Calculated properties

| formula | method | remark | electronic dielectric constant | static dielectric constant |
|---|---|---|---|---|
| glassy Al–Si–K–Sr–O (14.6 at.% Al, 14.6 at.% Si, 10.4 at.% K, 2.1 at.% Sr and 58.3 at.% O) | r2SCAN+rVV10 | a learned potential made the glass; the cells have voids | 2.32 | 7.01 |
| amorphous In74Ga26 oxide | r2SCAN+rVV10 | a learned potential made the glass | 4.29 | 16.3 |
| glassy Hf–La–O (20.5 at.% Hf, 15.4 at.% La and 64.1 at.% O) | r2SCAN+rVV10 | a learned potential made the glass | 4.31 | 25.3 |
| amorphous Ge40As22Se38 | r2SCAN+rVV10 | a learned potential made the glass | 14.1 | 21.2 |
| glassy Zn–Ga–O (37 at.% Zn, 10.4 at.% Ga and 52.6 at.% O) | r2SCAN+rVV10 | a learned potential made the glass | 4.03 | 12.5 |
| glassy BN:H (46 at.% B, 27 at.% N and 27 at.% H, 2.744 g/cc) | r2SCAN+rVV10 | a learned potential made the glass; the glass is under strong stress | 6.26 | 9.55 |
| glassy AsSeS (atomic ratio As:Se:S = 26:41:33) | r2SCAN+rVV10 | a learned potential made the glass | 7.21 | 10.2 |
| glassy Ta–Nb–La–O (18 at.% Ta, 6.9 at.% Nb, 5.1 at.% La and 70 at.% O) | r2SCAN+rVV10 | a learned potential made the glass | 4.22 | 21.3 |